CsLu7Se11 (Cmce) by rVV10 -> unit-cell volume 4420 Å³, number of atoms in the cell 152, volume per atom 29.08 Å³
RbInHfCl6 (#163) by r2SCAN+rVV10 -> unit-cell volume (18 atoms) 563.9 Å³
LaMg2Ni9 (#166) by r²SCAN -> unit-cell volume (hexagonal axes, Z = 3) 482.4 Å³, volume per atom 13.40 Å³
Be3Zn3S4Te2 (#156) by PET-OMat-S (machine-learned potential) -> unit-cell volume 240.7 Å³, number of formula units Z 1
Sr2TlIO6 (#146) by r2SCAN+D3(BJ) -> unit-cell volume (hexagonal axes) 503.0 Å³, number of atoms in the cell 30
Ca2OSe (R-3m) by r²SCAN -> unit-cell volume (hexagonal axes, Z = 3) 232.2 Å³, volume per atom 19.35 Å³
Zr2Al (#140) by r²SCAN -> unit-cell volume 252.2 Å³, number of formula units Z 4
Zr3TiMn8 (#156) by r²SCAN -> unit-cell volume 192.7 Å³, number of formula units Z 1
Na2SiSe3 (#36) by SevenNet-0 (machine-learned potential) -> unit-cell volume (Z = 4) 690.4 Å³, volume per atom 28.77 Å³
YLaAl4 (F-43m) by r²SCAN -> unit-cell volume (24 atoms) 511.5 Å³, volume per atom 21.31 Å³
NiPdZnGa (#99) by r²SCAN -> unit-cell volume (Z = 1) 51.88 Å³
SbAs (#160) by r²SCAN -> unit-cell volume (hexagonal axes) 158.9 Å³, number of formula units Z 3
Li4SiB2 (#187) by r²SCAN -> unit-cell volume 97.58 Å³, number of atoms in the cell 7
KLiSO4 (#159) by r²SCAN -> unit-cell volume (Z = 2) 196.8 Å³
NbSI2 (#5) by PET-OMAD-S+D3(BJ) (machine-learned potential) (remark: doubtful: it relaxed to a cell whose proportions differ from the given one's by over 8%) -> unit-cell volume 447.2 Å³, number of formula units Z 4, volume per atom 27.95 Å³
WRu2Cu (#225) by r²SCAN -> unit-cell volume 219.9 Å³, number of formula units Z 4, volume per atom 13.74 Å³